Calculated properties

- bilayer Hf3Te2: r²SCAN+rVV10 (remark: this method failed a lab check: work of separation) work of separation 0.451 J/m2